Calculated properties

| compound | space group | system | method | remark | result |
|---|---|---|---|---|---|
| ScRhNiSn | I-4m2, No. 119 | in the ScRhPtSn lattice | LDA (VWN) | - | mean Fermi velocity 2.020 10⁵ m/s; largest spin moment on one atom 0.000 μB |
| LaYNiCu | Amm2 | - | SCAN | doubtful | mean Fermi velocity 3.299 10⁵ m/s |
| PtCdAgZn | P4mm, No. 99 | - | WC | doubtful | mean Fermi velocity 8.273 10⁵ m/s |
| L1₂-ordered Pt3Ag | - | - | N12-SX | - | mean Fermi velocity 6.931 10⁵ m/s |
| PbSiC2 | Pmm2, No. 25 | at a pressure of 2 GPa | r²SCAN+rVV10 | doubtful | mean Fermi velocity 7.412 10⁵ m/s |